Calculated properties

Calculations on a (110) slab of tetragonal Al4 Ni3 Rh1 (space group P4/mmm) (6.1 Å thick) with HSEsol yield a computed band gap of 0.00 eV.

With r2SCAN+rVV10, we obtain for KHg2PdBr8 (space group P-1) an energy above hull of 47 meV/atom, a cohesive energy of 2.25 eV/atom, a density of 5.51 g/cm³ and a formation energy with spin-orbit coupling of -0.687 eV/atom.